First-principles data

* YHfCoAs2 [P63mc]: r²SCAN atomic volume 19 Å3/atom
* lanthanum trihydride [Fm-3m]: HSE ε_inf 9.23, refractive index 3.04, linear birefringence 0.000, reflectivity below the band gap 0.255, electronic contribution to the polarizability 7.57 Å³ per formula unit
* Ni4InSe8 [F-43m]: r²SCAN normalized volume derivative of the magnetic moment, (V/M)(dM/dV) 0.81, hydrostatic bulk modulus 60.7 GPa
* Al2AsP [P-4m2]: r²SCAN total (electronic + ionic) dielectric constant 10
* Ti6PtSn [Pm-3]: PET-MAD-S 1.6 (machine-learned potential) atomic volume 17 Å3/atom
* Nb14WFe [P4/mmm]: r2SCAN + spin-orbit coupling magnetocrystalline anisotropy constant 0.13 MJ/m³, magnetocrystalline energy 0.23 meV per magnetic atom
* Dy3InC [Pm-3m]: r2SCAN + spin-orbit coupling (remark: The undoped crystal's own electrons and holes change the coefficient by 10 μV/K or more up to 10²⁰ per cm³ at 300 K, up to 10²⁰ at 600 K and up to 10²¹ at 900 K, and the second set's often at heavier doping and lower temperature too. Those values, of which some even have their sign reversed, hang on the overlap, and on giving electrons and holes the same relaxation time. r2SCAN can close a real gap. In the DFT code and without spin-orbit coupling, HSE06 gives these bands no gap) thermoelectric power of the undoped crystal at 300 K with density-of-states scattering -5 uV/K, thermoelectric power of the undoped crystal at 600 K with density-of-states scattering -24 uV/K, thermoelectric power of the undoped crystal at 900 K with density-of-states scattering -39 uV/K
* zinc-blende cadmium telluride [F-43m], temperature: 300: r2SCAN+rVV10 lattice thermal conductivity κ_L in the c direction at 300 K from the phonon BTE with the r2SCAN functional 5.51 W/m-K [lab value: thermal conductivity = 6.2 W/(m K)]
* Mg6Hf2ZrIn3 [C2/m]: MACE-MPA-0 (machine-learned potential) (remark: without LO-TO splitting) ω_max(Γ) 249 1/cm
* Mn2ZnC [R3m]: r²SCAN worst-axis ρ_0λ 30.7 ×10⁻¹⁶ Ω m²
* K3U2Se6 [R-3c]: r2SCAN+rVV10 atomic volume 31 Å3/atom
* SCBO [I-42m]: r2SCAN shifted to the HSE06 gap n(E ⊥ c) at 589 nm 1.84, real part of the refractive index for E ∥ c at 589 nm 1.61
* VPd4Au3 [I4/mmm]: r²SCAN normalized volume derivative of the magnetic moment, (V/M)(dM/dV) 1.27, hydrostatic bulk modulus 166 GPa
* SrLaMo2O8 [I-4]: r2SCAN+U ω_max 893 1/cm, phonon band center 343 1/cm, Debye temperature Θ_D based on the mean phonon frequency ⟨ω⟩ 658 K, largest gap in the vibrational density of states (VDOS) 203 1/cm, zero-point energy (ZPE) 63.8 meV/atom, mass-specific isochoric heat capacity at 298 K 0.425 J/g·K
* TiTa2Ru5Al2 [P4/mmm], (110)-oriented surface, 8.7 Å film: r²SCAN average nearest-neighbor distance 2.582 Å, film thickness t from the outermost nuclear positions 6.696 Å, min. internuclear distance 2.528 Å
* Ba6PtSb2 [P-62m]: r2SCAN+rVV10 D(E_F) with spin-orbit interaction 0.87 per eV per atom
* La4Y3AlO12 [P-1], -1.2% biaxial strain in the (100) plane: r²SCAN atomic volume 14 Å3/atom
* UC10O2N2H10Cl4 [P-1]: r2SCAN+rVV10 energy above the hull (EAH) 181 meV/atom, crystal binding energy relative to isolated atoms 4.99 eV/atom, density ρ 2.60 g/cm³, formation enthalpy with spin-orbit coupling -0.613 eV/atom
* C10H16N2O9S3 [P-1]: r2SCAN+rVV10 energy above the hull (EAH) 245 meV/atom, crystal binding energy relative to isolated atoms 4.45 eV/atom, density ρ 1.81 g/cm³
* LaRhSn [P-62m]: r²SCAN V_zz(La) 9.26 ×10²¹ V/m², La-site field-gradient asymmetry parameter 0.76, modulus of the lanthanum nuclear quadrupole coupling e²Qq/h 46.1 MHz, highest nuclear quadrupole resonance frequency of lanthanum 9.27 MHz, V_zz(Sn) -8.88 ×10²¹ V/m², Sn-site field-gradient asymmetry parameter 0.80
* Er3CuSnS7 [P63]: r²SCAN (remark: 4f levels left out) calculated E_g (direct) 1.79 eV, calculated band gap including spin-orbit coupling 1.77 eV, calculated direct band gap with SOC 1.77 eV
* bismuth antimonide [Pmma]: r2SCAN+rVV10 interband contribution to ε_2 at 3 eV 11, interband contribution to ε_2 at 5 eV 4.1
* MnPd2As [Fm-3m]: r²SCAN atomic volume 15 Å3/atom
* FrRhF4 [C2/c]: HSE calculated energy gap 2.5 eV